Mg2CaP2 (P-3m1) was studied in derived from diffusion Monte Carlo on cohesion (with LDA's fixed nodes) and from the RPA on formation and cohesion (on r²SCAN's orbitals), where its RPA underestimation of the cohesive energy equals 0.11 eV atom⁻¹.